First-principles data

| formula | space group | functional | result |
|---|---|---|---|
| HgCdZn5O7 | R3m, No. 160 | MACE-MPA-0 (machine-learned potential) | conventional cell volume (hexagonal axes) 578.2 Å³; number of atoms in the cell 42 |
| MgTl2C2 | P-3m1, No. 164 | DFT (PBE) | unit-cell volume (5 atoms) 88.18 Å³; volume per atom 17.64 Å³ |
| InAlNSb | P3m1 | DFT (PBEsol) | cell volume V 84.95 Å³; number of atoms in the cell 4; volume per atom 21.24 Å³ |
| SrLuTcH6 | P6_3mc, No. 186 | DFT (r2SCAN) | unit cell volume (18 atoms) 185.4 Å³ |
| ScCoGe | Pnma, No. 62 | DFT (r2SCAN) | unit-cell volume 181.8 Å³; number of atoms in the cell 12 |
| GaBSb2 | Cm, No. 8 | DFT (PBE) | unit cell volume 163.7 Å³; number of formula units Z 2; volume per atom 20.46 Å³ |
| Y2SeS2 | C2/c, No. 15 | DFT (PBEsol) | unit cell volume 525.2 Å³; number of atoms in the cell 20 |
| Y2RuFeZn | Imm2, No. 44 | DFT (PBEsol) | unit cell volume (10 atoms) 187.2 Å³ |
| InScN2 | P-4m2, No. 115 | DFT (PBEsol) | conventional cell volume 59.02 Å³; number of formula units Z 1; volume per atom 14.76 Å³ |
| TbFe2SiC | Cmcm, No. 63 | DFT (PBE) | unit cell volume 265.2 Å³; number of atoms in the cell 20; volume per atom 13.26 Å³ |
| Y4Te7 | P-42m | r2SCAN+rVV10 | unit cell volume (Z = 1) 329.4 Å³; volume per atom 29.95 Å³ |
| CaCrO4·H2O | Pbca | PBE0 | unit cell volume (72 atoms) 830.2 Å³ |
| hexagonal-diamond Ge | P63/mmc | PET-OMat-S (machine-learned potential) | unit cell volume (4 atoms) 95.85 Å³ |
| Ca2MgPd4Ga3 | P-4m2, No. 115 | DFT (r2SCAN) | unit cell volume 189.7 Å³; number of atoms in the cell 10 |
| Ca2Pt6ZnB | R-3m | DFT (r2SCAN) | unit cell volume (hexagonal axes) 530.7 Å³; number of atoms in the cell 30; volume per atom 17.69 Å³ |
| Nb2CoRuAl | C2/c, No. 15 | hybrid DFT (HSE06) | cell volume 302.5 Å³; number of atoms in the cell 20 |